Computed values

Ag₇Au (Fm3̄m, #225) was studied in r2SCAN meta-GGA, where its plasma frequency equals 8.82 eV, its rms Fermi velocity equals 14.1 ×10⁵ m/s and its resistivity times mean free path equals 9.15 ×10⁻¹⁶ Ω m².
Within r2SCAN meta-GGA, Sc₆MnAl₂ (P6̄2m, #189) is found to have a plasma frequency of 2.43 eV, a rms Fermi velocity of 2.30 ×10⁵ m/s, a resistivity times mean free path of 23.5 ×10⁻¹⁶ Ω m², a lowest plasma frequency of 1.32 eV, a highest plasma frequency of 3.77 eV and a resistivity times mean free path along best axis of 11.3 ×10⁻¹⁶ Ω m².
Ba₂IrPt₃Sb₄ (P4̄m2, #115) was studied in r2SCAN meta-GGA, where its plasma frequency equals 4.03 eV, its rms Fermi velocity equals 5.17 ×10⁵ m/s, its resistivity times mean free path equals 16.9 ×10⁻¹⁶ Ω m², its lowest plasma frequency equals 1.85 eV, its highest plasma frequency equals 4.76 eV and its resistivity times mean free path along best axis equals 12.1 ×10⁻¹⁶ Ω m².
Within r2SCAN meta-GGA, La₂NiGe₂ (C2/m, #12) is found to have a plasma frequency of 1.42 eV, a rms Fermi velocity of 2.33 ×10⁵ m/s, a resistivity times mean free path of 62.1 ×10⁻¹⁶ Ω m², a lowest plasma frequency of 0.99 eV, a highest plasma frequency of 1.60 eV and a resistivity times mean free path along best axis of 49.0 ×10⁻¹⁶ Ω m².
Within r2SCAN meta-GGA, Ag7Zn2Ga3 (P2/m) is found to have a plasma frequency of 6.41 eV, a rms Fermi velocity of 9.88 ×10⁵ m/s, a resistivity times mean free path of 12.6 ×10⁻¹⁶ Ω m², a lowest plasma frequency of 6.13 eV, a highest plasma frequency of 6.74 eV and a resistivity times mean free path along best axis of 10.6 ×10⁻¹⁶ Ω m².
Sr3Cu6P5 (Pmmn) was studied in r2SCAN meta-GGA, where its plasma frequency equals 3.16 eV, its rms Fermi velocity equals 4.45 ×10⁵ m/s, its resistivity times mean free path equals 23.9 ×10⁻¹⁶ Ω m², its lowest plasma frequency equals 1.62 eV, its highest plasma frequency equals 3.92 eV and its resistivity times mean free path along best axis equals 14.8 ×10⁻¹⁶ Ω m².
TiMn₄Ga (C2/m, #12) was studied in r2SCAN meta-GGA, where its plasma frequency equals 2.42 eV, its rms Fermi velocity equals 2.08 ×10⁵ m/s, its resistivity times mean free path equals 19.4 ×10⁻¹⁶ Ω m², its lowest plasma frequency equals 1.91 eV, its highest plasma frequency equals 2.73 eV and its resistivity times mean free path along best axis equals 16.2 ×10⁻¹⁶ Ω m².
Within r2SCAN meta-GGA, Nb2CrMn5B2 (P4/mbm) is found to have a plasma frequency of 2.95 eV, a rms Fermi velocity of 2.58 ×10⁵ m/s, a resistivity times mean free path of 16.5 ×10⁻¹⁶ Ω m², a lowest plasma frequency of 1.72 eV, a highest plasma frequency of 4.50 eV and a resistivity times mean free path along best axis of 8.13 ×10⁻¹⁶ Ω m².
Within r²SCAN+rVV10, AuBi₂Sb₂ (C2/m, #12) is found to have a plasma frequency of 7.85 eV, a rms Fermi velocity of 11.5 ×10⁵ m/s, a resistivity times mean free path of 9.72 ×10⁻¹⁶ Ω m², a lowest plasma frequency of 7.24 eV, a highest plasma frequency of 8.46 eV and a resistivity times mean free path along best axis of 8.49 ×10⁻¹⁶ Ω m².
CaAu₂BiSb (P2₁/m, #11) was studied in r²SCAN+rVV10, where its plasma frequency equals 2.95 eV, its rms Fermi velocity equals 7.19 ×10⁵ m/s, its resistivity times mean free path equals 42.8 ×10⁻¹⁶ Ω m², its lowest plasma frequency equals 1.57 eV, its highest plasma frequency equals 3.76 eV and its resistivity times mean free path along best axis equals 26.8 ×10⁻¹⁶ Ω m².
Ba₂AuGa (P2₁/m, #11) was studied in r2SCAN meta-GGA, where its plasma frequency equals 1.73 eV, its rms Fermi velocity equals 2.93 ×10⁵ m/s, its resistivity times mean free path equals 53.6 ×10⁻¹⁶ Ω m², its lowest plasma frequency equals 1.06 eV, its highest plasma frequency equals 2.45 eV and its resistivity times mean free path along best axis equals 29.4 ×10⁻¹⁶ Ω m².
Pt₃CuAs₈ (R3̄, #148) was studied in r2SCAN meta-GGA, where its plasma frequency equals 2.93 eV, its rms Fermi velocity equals 4.30 ×10⁵ m/s, its resistivity times mean free path equals 26.6 ×10⁻¹⁶ Ω m², its lowest plasma frequency equals 2.70 eV, its highest plasma frequency equals 3.34 eV and its resistivity times mean free path along best axis equals 21.7 ×10⁻¹⁶ Ω m².
Within r2SCAN meta-GGA, Zr2CuZn2 (C2/m) is found to have a plasma frequency of 2.78 eV, a rms Fermi velocity of 2.66 ×10⁵ m/s, a resistivity times mean free path of 18.4 ×10⁻¹⁶ Ω m², a lowest plasma frequency of 2.48 eV, a highest plasma frequency of 3.13 eV and a resistivity times mean free path along best axis of 14.6 ×10⁻¹⁶ Ω m².
Within r2SCAN meta-GGA, HfMn₃Rh₄ (Im3̄m, #229) is found to have a plasma frequency of 4.24 eV, a rms Fermi velocity of 4.55 ×10⁵ m/s, a resistivity times mean free path of 14.3 ×10⁻¹⁶ Ω m² and a spin polarisation of current of 7 %.
ZrCuAgZn (F4̄3m, #216) was studied in r2SCAN meta-GGA, where its plasma frequency equals 4.43 eV, its rms Fermi velocity equals 6.04 ×10⁵ m/s and its resistivity times mean free path equals 15.6 ×10⁻¹⁶ Ω m².
Within r2SCAN meta-GGA, CaTiIr (P4/nmm) is found to have a plasma frequency of 2.97 eV, a rms Fermi velocity of 2.40 ×10⁵ m/s, a resistivity times mean free path of 14.9 ×10⁻¹⁶ Ω m², a lowest plasma frequency of 1.94 eV, a highest plasma frequency of 3.38 eV and a resistivity times mean free path along best axis of 11.8 ×10⁻¹⁶ Ω m².
Within r2SCAN meta-GGA, Sc₆ON₂ (C2/m, #12) is found to have a plasma frequency of 2.67 eV, a rms Fermi velocity of 2.84 ×10⁵ m/s, a resistivity times mean free path of 20.5 ×10⁻¹⁶ Ω m², a lowest plasma frequency of 1.73 eV, a highest plasma frequency of 3.07 eV and a resistivity times mean free path along best axis of 15.5 ×10⁻¹⁶ Ω m².
Sr₃CaAu (Cm, #8) was studied in r2SCAN meta-GGA, where its plasma frequency equals 1.70 eV, its rms Fermi velocity equals 2.31 ×10⁵ m/s, its resistivity times mean free path equals 44.8 ×10⁻¹⁶ Ω m², its lowest plasma frequency equals 1.47 eV, its highest plasma frequency equals 1.89 eV and its resistivity times mean free path along best axis equals 39.6 ×10⁻¹⁶ Ω m².
Within r2SCAN meta-GGA, HfFe₂Pd₈ (C2/m, #12) is found to have a plasma frequency of 3.24 eV, a rms Fermi velocity of 3.34 ×10⁵ m/s, a resistivity times mean free path of 18.6 ×10⁻¹⁶ Ω m², a lowest plasma frequency of 2.99 eV, a highest plasma frequency of 3.56 eV and a resistivity times mean free path along best axis of 16.3 ×10⁻¹⁶ Ω m².
Within r²SCAN+rVV10, Sn₃AsSe₆ (P2₁/m, #11) is found to have a plasma frequency of 1.63 eV, a rms Fermi velocity of 2.83 ×10⁵ m/s, a resistivity times mean free path of 56.9 ×10⁻¹⁶ Ω m², a lowest plasma frequency of 1.04 eV, a highest plasma frequency of 2.11 eV and a resistivity times mean free path along best axis of 32.6 ×10⁻¹⁶ Ω m².
Within r2SCAN meta-GGA, Ag₂Au₆Ga (Immm, #71) is found to have a plasma frequency of 5.83 eV, a rms Fermi velocity of 10.4 ×10⁵ m/s, a resistivity times mean free path of 15.8 ×10⁻¹⁶ Ω m², a lowest plasma frequency of 4.90 eV, a highest plasma frequency of 6.63 eV and a resistivity times mean free path along best axis of 12.9 ×10⁻¹⁶ Ω m².
Within r2SCAN meta-GGA, Sc₂Pt₃Si₅ (Ibam, #72) is found to have a plasma frequency of 2.55 eV, a rms Fermi velocity of 4.03 ×10⁵ m/s, a resistivity times mean free path of 33.0 ×10⁻¹⁶ Ω m², a lowest plasma frequency of 1.80 eV, a highest plasma frequency of 2.99 eV and a resistivity times mean free path along best axis of 25.5 ×10⁻¹⁶ Ω m².
Hf₄PtN₂ (Cmcm, #63) was studied in r2SCAN meta-GGA, where its plasma frequency equals 3.61 eV, its rms Fermi velocity equals 4.22 ×10⁵ m/s, its resistivity times mean free path equals 16.8 ×10⁻¹⁶ Ω m², its lowest plasma frequency equals 2.37 eV, its highest plasma frequency equals 4.63 eV and its resistivity times mean free path along best axis equals 10.5 ×10⁻¹⁶ Ω m².
ScNbCu (P4/nmm, #129) was studied in r2SCAN meta-GGA, where its plasma frequency equals 4.11 eV, its rms Fermi velocity equals 4.05 ×10⁵ m/s, its resistivity times mean free path equals 12.5 ×10⁻¹⁶ Ω m², its lowest plasma frequency equals 3.35 eV, its highest plasma frequency equals 4.45 eV and its resistivity times mean free path along best axis equals 10.3 ×10⁻¹⁶ Ω m².